Simulation summary

Q: What does r²SCAN+U give for VSrRbF6 in Imma?
A: The mean atomic volume is 17 Å3/atom.